Computed values

Calculations on monoclinic Ta2Ga3Al4 (space group C2/m) with r²SCAN yield a unscreened plasma energy of free electrons of 3.14 eV, a least unscreened plasma energy over polarisations of 2.81 eV, a lowest plasmon of 17.34 eV, a sunlight absorbed by an opaque piece of 46 %, a daylight through a 10 nm film of 14 % and a width of hyperbolic range of 0.00 eV. Calculations on trigonal CaLaPt2Si2 (space group P-3m1) with r²SCAN yield a unscreened plasma energy of free electrons of 4.76 eV, a least unscreened plasma energy over polarisations of 1.94 eV, a lowest plasmon of 13.49 eV, a plasmonic quality −ε1/ε2 at 633 nm of 0.63 and a sunlight absorbed by an opaque piece of 41 %.